Computed values

[HSE06] Ca2PdO4 (Cmmm): ω_max(Γ) of the simulation cell = 556.8 cm⁻¹
[r²SCAN] Ga4SiGe3O14 (R-3m): ω_max(Γ) of the simulation cell = 995.5 cm⁻¹
[GFN1-xTB (tight binding)] InGa2BP4 (Cm): ω_max(Γ) of the simulation cell = 591.0 cm⁻¹
[PET-OMAD-S (machine-learned potential)] In4SiGeS2Te4 (Amm2): ω_max(Γ) of the simulation cell = 245.2 cm⁻¹
[rVV10] Pb3O4 (P21/c): ω_max(Γ) of the simulation cell = 554.3 cm⁻¹
[HSE06] TaCo3 (Fmmm) (remark: doubtful: the run may have ended in a false, metastable or unconverged electronic or spin state): ω_max(Γ) of the simulation cell = 275.8 cm⁻¹
[PET-OMat-S (machine-learned potential)] LaAg3Au (Imm2): ω_max(Γ) of the simulation cell = 180.3 cm⁻¹
[SOGGA11] PbSn3SeS3 (Amm2): ω_max(Γ) of the simulation cell = 225.6 cm⁻¹